Simulation summary

Task: estimate the r²SCAN result for MgNiRhSb (F-43m).
Answer: reflectance at a wavelength of 450 nm 51 %, reflectance at a wavelength of 550 nm 42 %, reflectance at a wavelength of 633 nm 38 % and reflectance at a wavelength of 650 nm 38 %

Task: estimate the r²SCAN result for SrPd4SbAs2 (P4/mmm).
Answer: reflectance at a wavelength of 450 nm 37 %, reflectance at a wavelength of 550 nm 46 %, reflectance at a wavelength of 633 nm 48 % and reflectance at a wavelength of 650 nm 49 %